First-principles data

We ran r2SCAN on LaPd2Sb2 (space group P4/nmm) and found that its conventional cell volume (Z = 2) is 229.7 Å³.
When cubic RbBH₄ (space group F4̄3m, no. 216) is calculated with r2SCAN, at 300 K with vibrations, the conventional cell volume (Z = 4) is 363.4 Å³.
When BaIrRhB2 (space group I-4m2) is calculated with LAK, the conventional cell volume (10 atoms) is 182.0 Å³.
When Sc₂Rh₃Zn₂ (space group C2/m, no. 12) is calculated with r2SCAN, the conventional cell volume is 218.5 Å³ and the number of atoms in the cell is 14.
When Cd₂VO₃(PO₄) (space group P2₁/m, no. 11) is calculated with r2SCAN+U, the conventional cell volume (Z = 2) is 291.3 Å³ and the volume per atom is 13.24 Å³.
We ran MACE-MPA-0 (machine-learned potential) on Ni3PdTl8 (space group Pm-3m) and found that its conventional cell volume (Z = 1) is 283.7 Å³.
When CsScBr2Cl (space group P4/mmm) is calculated with PET-MAD-S 1.6 (machine-learned potential), the conventional cell volume is 151.9 Å³ and the number of formula units Z is 1.
When Ti₂Cu₂Ga (space group P4/mbm, no. 127) is calculated with r2SCAN, the conventional cell volume (10 atoms) is 144.6 Å³.
When orthorhombic NiSi (space group Pnma, no. 62) is calculated with PET-OMat-S (machine-learned potential), the conventional cell volume (Z = 4) is 96.94 Å³.
We ran PET-OMat-S (machine-learned potential) on AgNi₂Pd₂Sn (space group Imm2, no. 44) and found that its conventional cell volume (12 atoms) is 186.8 Å³ and its volume per atom is 15.57 Å³.
We ran vdW-DF-cx on ZrTa₆ (space group R3̄, no. 148) and found that its conventional cell volume (hexagonal axes) is 383.6 Å³ and its number of formula units Z is 3.
We ran PBE+D3(BJ) on AlIn₇P₈ (space group P6̄m2, no. 187) and found that its conventional cell volume is 442.6 Å³ and its number of atoms in the cell is 16.
We ran HSE06 on K₂CrReO₆ (space group Fm3̄m, no. 225) and found that its conventional cell volume is 462.8 Å³ and its number of atoms in the cell is 40.
We ran PBEsol on Cr₁₃Sn₃ (space group Pm3̄m, no. 221) (remark: doubtful) and found that its conventional cell volume is 210.7 Å³ and its number of atoms in the cell is 16.
When TiO₂ (space group P3₂21, no. 154) is calculated with GFN1-xTB (tight binding), the conventional cell volume is 153.2 Å³, the number of atoms in the cell is 9 and the volume per atom is 17.02 Å³.
When Ag₃Cu₃Sn₂ (space group Pmm2, no. 25) is calculated with PBE, the conventional cell volume is 137.2 Å³ and the number of atoms in the cell is 8.